Simulation summary

Crystal, Space group, Functional, DMC correction to E_coh [eV atom⁻¹]
Cs3OCl, "Pnma, No. 62", "diffusion Monte Carlo on cohesion (with LDA's fixed nodes, against r2SCAN)", 0.07